Simulation summary

compound; symmetry; system; experimental value; theory; remark; result
corundum-type V₂O₃; -; -; V2O3 (phase not stated): band gap = 0.6 eV (approximate, insulating phase below about 150 K); DFT-HSE06; doubtful; calculated band gap 0.71 eV
Li₅CuO₄; C2/m; -1.5% biaxial strain in the (100) plane, other dimensions held; -; PBEsol+U; -; "energy relative to the unstrained cell 2.654 meV/atom; mean in-plane stress, positive in tension -3.121 GPa"
Mg₄CoSn; Immm; -; -; DFT-r2SCAN; -; "elastic constant (C44) 36.4 GPa; elastic constant (C55) 11.7 GPa; elastic constant (C66) 5.1 GPa"
CaPt₂AlSn; P4/nmm; -2% uniaxial strain along [110]; -; WC; -; density of states within about 0.2 eV of the Fermi level 0.543 states/eV per atom